{"compound": "Ruddlesden-Popper Ba2SnO4", "method": "optB88-vdW", "unit-cell volume (Z = 2) [Å³]": 233.3, "volume per atom [Å³]": 16.67}
{"compound": "monoclinic MoPt2Se5Te", "space_group": "Cm", "method": "r²SCAN+rVV10", "unit cell volume (18 atoms) [Å³]": 417.5, "volume per atom [Å³]": 23.19}
{"compound": "LaYAl2O6", "space_group": "P4/mmm", "method": "SevenNet-l3i5+D3(BJ) (machine-learned potential)", "unit cell volume [Å³]": 104.8, "number of formula units Z": 1}
{"compound": "orthorhombic VWO5", "space_group": "Amm2", "method": "SevenNet-0 (machine-learned potential)", "cell volume (14 atoms) [Å³]": 185.8}
{"compound": "åkermanite (Ca2MgSi2O7)", "method": "LAK", "cell volume V [Å³]": 306.5, "number of formula units Z": 2}
{"compound": "monoclinic Na2CO3", "method": "MACE-MPA-0+D3(BJ) (machine-learned potential)", "conventional cell volume (24 atoms) [Å³]": 278.8, "volume per atom [Å³]": 11.62}
{"compound": "rhombohedral SnTi2Se6", "space_group": "R-3", "method": "rVV10", "volume of the unit cell (hexagonal axes) [Å³]": 653.7, "number of formula units Z": 3}
{"compound": "tetragonal Ta4CoSi", "space_group": "P4/mcc", "method": "r²SCAN", "cell volume V [Å³]": 189.4, "number of atoms in the cell": 12, "volume per atom [Å³]": 15.78}